Calculations on CuRhTe [Pnma] with r²SCAN+rVV10 yield a unit-cell volume of 195.8 Å³, a number of atoms in the cell of 12 and a volume per atom of 16.32 Å³.
With DFT-LDA, we obtain for Sc₃Pd₂Zn₃Si [P-62m] a unit cell volume (Z = 1) of 144.8 Å³ and a volume per atom of 16.09 Å³.
With DFT (PBEsol), we obtain for Sb3Te2S2 [C2/m] (remark: doubtful) a unit cell volume of 391.1 Å³, a number of formula units Z of 2 and a volume per atom of 27.93 Å³.
Calculations on CaLaGaS₄ [P2₁/m] with r2SCAN meta-GGA yield a unit cell volume (14 atoms) of 330.3 Å³.
With PET-OMat-S (machine-learned potential), we obtain for Zr4Te3Se [C2] a volume of the conventional unit cell of 373.4 Å³ and a number of atoms in the cell of 16.
Calculations on SiIn [I-4m2] with PW91 yield a cell volume V (Z = 2) of 86.47 Å³.
With SevenNet-l3i5 (machine-learned potential), we obtain for FeB-type YNi [Pnma] a volume of the conventional unit cell (Z = 4) of 162.0 Å³.
With r2SCAN meta-GGA, we obtain for AlB₃N₄ [P-4m2] a cell volume (Z = 1) of 55.39 Å³.
With SevenNet-l3i5 (machine-learned potential), we obtain for FeNiGe [P-62m] a unit cell volume of 111.9 Å³, a number of formula units Z of 3 and a volume per atom of 12.43 Å³.
Calculations on Pd2Se3 [Pmmn] with r²SCAN+rVV10 yield a volume of the conventional unit cell of 234.1 Å³, a number of atoms in the cell of 10 and a volume per atom of 23.41 Å³.
With r2SCAN meta-GGA, we obtain for Cs₄Hg₃ZnIn₂Al₂Te₁₂ [C2/c] a cell volume of 3792 Å³ and a number of formula units Z of 4.
With r2SCAN meta-GGA, we obtain for KRh₂Ge₂ [I4/mmm] a cell volume of 203.0 Å³ and a number of formula units Z of 2.
With vdW-DF-cx, we obtain for B2 ScRh a unit cell volume of 32.44 Å³ and a number of atoms in the cell of 2.
With SevenNet-l3i5 (machine-learned potential), we obtain for ZrMnIrGe [F-43m] a cell volume (Z = 4) of 240.5 Å³.
With BLYP, we obtain for ordered Cd₀.₂₅Zn₀.₇₅Se [R3m] a unit cell volume (hexagonal axes, 24 atoms) of 625.8 Å³ and a volume per atom of 26.07 Å³.
With PET-OMat-S (machine-learned potential), we obtain for ZnSe [Fm-3m] a cell volume of 155.8 Å³, a number of formula units Z of 4 and a volume per atom of 19.47 Å³.